Calculated properties

1. tetragonal LiBO2: r²SCAN unit-cell volume 114.1 Å³, number of formula units Z 4
2. SrPd5Ge2 (Immm): r²SCAN conventional cell volume (Z = 2) 286.7 Å³, volume per atom 17.92 Å³
3. Hf3Rh2C2 (I4/mmm): r²SCAN volume of the conventional unit cell (14 atoms) 198.1 Å³
4. PbHfO3 (Ima2): PBE conventional cell volume (Z = 4) 290.8 Å³